{"compound": "C5Si11", "space_group": "Pm", "method": "PET-MAD-S 1.6 (machine-learned potential)", "volume of the conventional unit cell [Å³]": 229.1, "number of atoms in the cell": 16, "volume per atom [Å³]": 14.32}
{"compound": "V6NbMo", "space_group": "Amm2", "method": "DFT-PBEsol", "volume of the conventional unit cell [Å³]": 220.7, "number of formula units Z": 2}
{"compound": "Ba4Li3AgAs4", "space_group": "Imm2", "method": "DFT-PBEsol", "volume of the conventional unit cell [Å³]": 632.8, "number of atoms in the cell": 24}
{"compound": "Fe2NiSn", "space_group": "F-43m", "method": "optB88-vdW", "volume of the conventional unit cell [Å³]": 217.0, "number of atoms in the cell": 16, "volume per atom [Å³]": 13.56}
{"compound": "Sc5Pd2", "space_group": "Ibam", "method": "DFT-r2SCAN", "volume of the conventional unit cell [Å³]": 585.5, "number of atoms in the cell": 28, "volume per atom [Å³]": 20.91}
{"compound": "K2Ba2O3", "space_group": "I213", "method": "DFT-r2SCAN", "volume of the conventional unit cell (Z = 4) [Å³]": 576.2}
{"compound": "cesium tetrathiotungstate", "space_group": "P3m1", "method": "r2SCAN+rVV10", "volume of the conventional unit cell [Å³]": 258.2, "number of atoms in the cell": 7}
{"compound": "LaRu2B2", "space_group": "I4/mmm", "method": "DFT-PBEsol", "volume of the conventional unit cell (Z = 2) [Å³]": 156.1}